Simulation summary

Sc2S3 (space group P-1, #2), conduction electrons | r2SCAN + spin-orbit coupling | (S²σ/τ)_max at T = 300 K 19 ×10¹⁰ W/(m K² s) | (S²σ/τ)_max at T = 600 K 32 ×10¹⁰ W/(m K² s) | (S²σ/τ)_max at T = 900 K 43 ×10¹⁰ W/(m K² s)
GeB4O7 (space group Pmn21, #31), positive charge carriers (holes) | r2SCAN + spin-orbit coupling | peak τ-scaled power factor σS²/τ at 300 K under the constraint abs(S) ≥ 100 μV K⁻¹ 7.0 ×10¹⁰ W/(m K² s)
LiHgPO4 (space group P-421m, #113), positive charge carriers (holes) | r2SCAN + spin-orbit coupling | (S²σ/τ)_max at T = 300 K 27 ×10¹⁰ W/(m K² s) | (S²σ/τ)_max at T = 600 K 54 ×10¹⁰ W/(m K² s) | (S²σ/τ)_max at T = 900 K 68 ×10¹⁰ W/(m K² s)
K2Mg5Sn3 (space group I4/mmm, #139), positive charge carriers (holes) | HSE06 + spin-orbit coupling | (S²σ/τ)_max at T = 300 K 6.6 ×10¹⁰ W/(m K² s) | (S²σ/τ)_max at T = 600 K 5.4 ×10¹⁰ W/(m K² s) | (S²σ/τ)_max at T = 900 K 7.0 ×10¹⁰ W/(m K² s)
YF3 (space group P63/m, #176), positive charge carriers (holes) | HSE06 + spin-orbit coupling | (S²σ/τ)_max at T = 300 K 12 ×10¹⁰ W/(m K² s) | (S²σ/τ)_max at T = 600 K 18 ×10¹⁰ W/(m K² s) | (S²σ/τ)_max at T = 900 K 21 ×10¹⁰ W/(m K² s)
Mg6Bi2AsN (space group Fm-3m, #225), conduction electrons | HSE06 + spin-orbit coupling | (S²σ/τ)_max at T = 300 K 9.4 ×10¹⁰ W/(m K² s) | (S²σ/τ)_max at T = 600 K 29 ×10¹⁰ W/(m K² s) | (S²σ/τ)_max at T = 900 K 56 ×10¹⁰ W/(m K² s)
AgInTeSe (space group Cc, #9), positive charge carriers (holes) | r2SCAN + spin-orbit coupling (remark: The undoped crystal's own electrons and holes change the coefficient by 10 μV/K or more up to 10¹⁸ per cm³ at 600 K and up to 10¹⁹ at 900 K, and the second set's often at heavier doping and lower temperature too. Those values, of which some even have their sign reversed, hang on the gap, and on giving electrons and holes the same relaxation time. r2SCAN usually makes a gap too narrow. HSE06 gives these bands a gap of 0.81 eV) | (S²σ/τ)_max at T = 300 K 5.9 ×10¹⁰ W/(m K² s) | (S²σ/τ)_max at T = 600 K 19 ×10¹⁰ W/(m K² s) | (S²σ/τ)_max at T = 900 K 34 ×10¹⁰ W/(m K² s)
Ho3AlC (space group Pm-3m), holes | HSE06 | (S²σ/τ)_max at T = 300 K 4.8 ×10¹⁰ W/(m K² s) | (S²σ/τ)_max at T = 600 K 19 ×10¹⁰ W/(m K² s) | (S²σ/τ)_max at T = 900 K 28 ×10¹⁰ W/(m K² s)
mullite-type Al5O6(BO3), positive charge carriers (holes) | HSE06 + spin-orbit coupling (remark: The holes are so heavy that they may hop rather than move in bands, which the calculation assumes) | (S²σ/τ)_max at T = 300 K 7.8 ×10¹⁰ W/(m K² s) | (S²σ/τ)_max at T = 600 K 8.9 ×10¹⁰ W/(m K² s) | (S²σ/τ)_max at T = 900 K 9.3 ×10¹⁰ W/(m K² s)
YSc3O6 (space group P21/m, #11), positive charge carriers (holes) | r2SCAN + spin-orbit coupling | (S²σ/τ)_max at T = 300 K 6.2 ×10¹⁰ W/(m K² s) | (S²σ/τ)_max at T = 600 K 11 ×10¹⁰ W/(m K² s) | (S²σ/τ)_max at T = 900 K 14 ×10¹⁰ W/(m K² s)
Sr3Al2MoO9 (space group P-3m1), electrons | r2SCAN + spin-orbit coupling | (S²σ/τ)_max at T = 300 K 32 ×10¹⁰ W/(m K² s) | (S²σ/τ)_max at T = 600 K 51 ×10¹⁰ W/(m K² s) | (S²σ/τ)_max at T = 900 K 57 ×10¹⁰ W/(m K² s)
Bi2SiO5 (space group Cmc21), electrons | r2SCAN + spin-orbit coupling | (S²σ/τ)_max at T = 300 K 5.3 ×10¹⁰ W/(m K² s) | (S²σ/τ)_max at T = 600 K 13 ×10¹⁰ W/(m K² s) | (S²σ/τ)_max at T = 900 K 19 ×10¹⁰ W/(m K² s)
BaCl2·2H2O (space group P21/c, #14), conduction electrons | HSE06 + spin-orbit coupling | (S²σ/τ)_max at T = 300 K 2.7 ×10¹⁰ W/(m K² s) | (S²σ/τ)_max at T = 600 K 7.2 ×10¹⁰ W/(m K² s) | (S²σ/τ)_max at T = 900 K 13 ×10¹⁰ W/(m K² s)
Rb2PbCr2O8 (space group R-3m, #166), conduction electrons | r2SCAN + spin-orbit coupling | (S²σ/τ)_max at T = 300 K 7.7 ×10¹⁰ W/(m K² s) | (S²σ/τ)_max at T = 600 K 14 ×10¹⁰ W/(m K² s) | (S²σ/τ)_max at T = 900 K 21 ×10¹⁰ W/(m K² s)
LaInSe2 (space group Amm2), holes | HSE06 + spin-orbit coupling | peak τ-scaled power factor σS²/τ at 300 K under the constraint abs(S) ≥ 100 μV K⁻¹ 3.1 ×10¹⁰ W/(m K² s) | peak τ-scaled power factor σS²/τ at 600 K under the constraint abs(S) ≥ 100 μV K⁻¹ 13 ×10¹⁰ W/(m K² s) | peak τ-scaled power factor σS²/τ at 900 K under the constraint abs(S) ≥ 100 μV K⁻¹ 37 ×10¹⁰ W/(m K² s)
SrSn2O3 (space group Pcca, #54), conduction electrons | HSE06 + spin-orbit coupling | (S²σ/τ)_max at T = 300 K 10 ×10¹⁰ W/(m K² s) | (S²σ/τ)_max at T = 600 K 24 ×10¹⁰ W/(m K² s) | (S²σ/τ)_max at T = 900 K 35 ×10¹⁰ W/(m K² s)
MgCd2ZnO4 (space group Imma, #74), positive charge carriers (holes) | r2SCAN + spin-orbit coupling (remark: The undoped crystal's own electrons and holes change the coefficient by 10 μV/K or more up to 10¹⁸ per cm³ at 900 K, and the second set's often at heavier doping and lower temperature too. Those values hang on the gap, and on giving electrons and holes the same relaxation time. r2SCAN usually makes a gap too narrow. HSE06 gives these bands a gap of 1.92 eV) | (S²σ/τ)_max at T = 300 K 53 ×10¹⁰ W/(m K² s) | (S²σ/τ)_max at T = 600 K 110 ×10¹⁰ W/(m K² s) | (S²σ/τ)_max at T = 900 K 140 ×10¹⁰ W/(m K² s)
Ta2FePtSn2 (space group I-42d, #122), positive charge carriers (holes) | r2SCAN + spin-orbit coupling (remark: The undoped crystal's own electrons and holes change the coefficient by 10 μV/K or more up to 10¹⁹ per cm³ at 900 K, and the second set's often at heavier doping and lower temperature too. Those values hang on the gap, and on giving electrons and holes the same relaxation time. HSE06 gives these bands a gap of 1.33 eV) | (S²σ/τ)_max at T = 300 K 18 ×10¹⁰ W/(m K² s) | (S²σ/τ)_max at T = 600 K 47 ×10¹⁰ W/(m K² s) | (S²σ/τ)_max at T = 900 K 67 ×10¹⁰ W/(m K² s)
CuInS2 (space group Pna21, #33), positive charge carriers (holes) | HSE06 + spin-orbit coupling | peak τ-scaled power factor σS²/τ at 300 K under the constraint abs(S) ≥ 100 μV K⁻¹ 9.7 ×10¹⁰ W/(m K² s)
Cu3PSe2S2 (space group Pmn21, #31), conduction electrons | HSE06 + spin-orbit coupling | (S²σ/τ)_max at T = 300 K 17 ×10¹⁰ W/(m K² s) | (S²σ/τ)_max at T = 600 K 36 ×10¹⁰ W/(m K² s) | (S²σ/τ)_max at T = 900 K 48 ×10¹⁰ W/(m K² s)
Na2AgAs (space group Cmcm), electrons | r2SCAN + spin-orbit coupling (remark: The undoped crystal's own electrons and holes change the coefficient by 10 μV/K or more up to 10¹⁸ per cm³ at 900 K, and the second set's often at heavier doping and lower temperature too. Those values hang on the gap, and on giving electrons and holes the same relaxation time. r2SCAN usually makes a gap too narrow. HSE06 gives these bands a gap of 1.22 eV) | (S²σ/τ)_max at T = 300 K 8.3 ×10¹⁰ W/(m K² s) | (S²σ/τ)_max at T = 600 K 28 ×10¹⁰ W/(m K² s) | (S²σ/τ)_max at T = 900 K 53 ×10¹⁰ W/(m K² s)
SrZnO2 (space group Pnma, #62), positive charge carriers (holes) | HSE06 + spin-orbit coupling | (S²σ/τ)_max at T = 300 K 17 ×10¹⁰ W/(m K² s) | (S²σ/τ)_max at T = 600 K 35 ×10¹⁰ W/(m K² s) | (S²σ/τ)_max at T = 900 K 50 ×10¹⁰ W/(m K² s)
BaMgS2 (space group Pmmn), electrons | HSE06 + spin-orbit coupling | peak τ-scaled power factor σS²/τ at 600 K under the constraint abs(S) ≥ 100 μV K⁻¹ 8.9 ×10¹⁰ W/(m K² s) | peak τ-scaled power factor σS²/τ at 900 K under the constraint abs(S) ≥ 100 μV K⁻¹ 17 ×10¹⁰ W/(m K² s)
BaZn(CO3)2 (space group R-3, #148), positive charge carriers (holes) | HSE06 + spin-orbit coupling (remark: The holes are so heavy that they may hop rather than move in bands, which the calculation assumes) | (S²σ/τ)_max at T = 300 K 16 ×10¹⁰ W/(m K² s) | (S²σ/τ)_max at T = 600 K 17 ×10¹⁰ W/(m K² s) | (S²σ/τ)_max at T = 900 K 16 ×10¹⁰ W/(m K² s)
K2Pb(OH)6 (space group R-3), electrons | r2SCAN + spin-orbit coupling | (S²σ/τ)_max at T = 300 K 2.9 ×10¹⁰ W/(m K² s) | (S²σ/τ)_max at T = 600 K 7.9 ×10¹⁰ W/(m K² s) | (S²σ/τ)_max at T = 900 K 14 ×10¹⁰ W/(m K² s)
Sr3TeS2 (space group P-3m1), electrons | HSE06 + spin-orbit coupling | (S²σ/τ)_max at T = 300 K 10 ×10¹⁰ W/(m K² s) | (S²σ/τ)_max at T = 600 K 28 ×10¹⁰ W/(m K² s) | (S²σ/τ)_max at T = 900 K 50 ×10¹⁰ W/(m K² s)
KBPO4F (space group Cc, #9), positive charge carriers (holes) | HSE06 + spin-orbit coupling (remark: The holes are so heavy that they may hop rather than move in bands, which the calculation assumes) | (S²σ/τ)_max at T = 300 K 3.7 ×10¹⁰ W/(m K² s) | (S²σ/τ)_max at T = 600 K 3.1 ×10¹⁰ W/(m K² s) | (S²σ/τ)_max at T = 900 K 3.0 ×10¹⁰ W/(m K² s)
wurtzite GaAs (space group P63mc, #186), positive charge carriers (holes) | HSE06 + spin-orbit coupling | (S²σ/τ)_max at T = 300 K 3.8 ×10¹⁰ W/(m K² s) | (S²σ/τ)_max at T = 600 K 15 ×10¹⁰ W/(m K² s) | (S²σ/τ)_max at T = 900 K 31 ×10¹⁰ W/(m K² s)
stibiocolumbite (NbSbO4), conduction electrons | r2SCAN + spin-orbit coupling | (S²σ/τ)_max at T = 300 K 13 ×10¹⁰ W/(m K² s) | (S²σ/τ)_max at T = 600 K 18 ×10¹⁰ W/(m K² s) | (S²σ/τ)_max at T = 900 K 20 ×10¹⁰ W/(m K² s)
Ag3TaSe2S2 (space group Cmm2), holes | r2SCAN + spin-orbit coupling | peak τ-scaled power factor σS²/τ at 300 K under the constraint abs(S) ≥ 100 μV K⁻¹ 15 ×10¹⁰ W/(m K² s)
CuHgInTe3 (space group Cm, #8), conduction electrons | HSE06 + spin-orbit coupling | (S²σ/τ)_max at T = 300 K 0.74 ×10¹⁰ W/(m K² s) | (S²σ/τ)_max at T = 600 K 4.4 ×10¹⁰ W/(m K² s) | (S²σ/τ)_max at T = 900 K 15 ×10¹⁰ W/(m K² s)
α-BeSO4, positive charge carriers (holes) | HSE06 + spin-orbit coupling (remark: The holes are so heavy that they may hop rather than move in bands, which the calculation assumes) | (S²σ/τ)_max at T = 300 K 21 ×10¹⁰ W/(m K² s) | (S²σ/τ)_max at T = 600 K 18 ×10¹⁰ W/(m K² s) | (S²σ/τ)_max at T = 900 K 17 ×10¹⁰ W/(m K² s)